With PBEsol, we obtain for trigonal ScYGaN3 (space group P3m1) a formation energy of -1.30 eV per atom. Calculations on orthorhombic NaTlZn2F6 (space group Pmm2) with PBEsol yield a formation energy of -2.27 eV per atom. With r²SCAN, we obtain for Tl2Mn3Se4 (space group Ibam) a formation energy of -0.80 eV per atom. Calculations on monoclinic Ta2SeS5 (space group P2_1/m) with vdW-DF3-opt2 yield a formation energy of -0.87 eV per atom. Calculations on rhombohedral Ga4B9N9Se4 (space group R-3m) with r2SCAN+rVV10 yield a formation energy of -1.18 eV per atom. Calculations on rock-salt scandium monoselenide with PET-OMAD-S (machine-learned potential) yield a formation energy of -1.70 eV per atom. With PET-OMAD-S (machine-learned potential), we obtain for tetragonal MgPb2S2Se (space group I4/mmm) a formation energy of -0.77 eV per atom. Calculations on monoclinic IrIBr2 (space group C2/m) with r2SCAN+rVV10 yield a formation energy of -0.32 eV per atom. Calculations on rhombohedral cadmium germanium nitride (CdGeN2) (space group R-3m) with HSEsol yield a formation energy of 0.28 eV per atom. Calculations on rhombohedral GdRhF6 (space group R-3) with PBE yield a formation energy of -2.76 eV per atom. With r²SCAN, we obtain for cubic ZnCd3O4 (space group Pm-3m) (remark: doubtful: it includes the strain energy of another functional's geometry) a formation energy of -1.25 eV per atom. With PBE, we obtain for TaTiMoP3 (space group P3m1) a formation energy of -0.89 eV per atom.